Computed values

Co2FeAl4 [I4mm]; DFT (r2SCAN) (remark: another spin order may be lower); net magnetic moment 3.48 μB per formula unit
cubic double perovskite Ba2FeMoO6; WC; total spin moment 4.0 μB/formula unit